First-principles data

ScIn2I5 in Cm / r²SCAN+rVV10 / cell volume (16 atoms) 659.2 Å³ / volume per atom 41.20 Å³